[r2SCAN with spin–orbit coupling] BaSrHfSnO6 [F-43m], electrons: S (300 K, doping 1e+18 cm⁻³) = -365 uV/K, S (300 K, doping 1e+19 cm⁻³) = -178 uV/K, S (300 K, doping 1e+20 cm⁻³) = -52 uV/K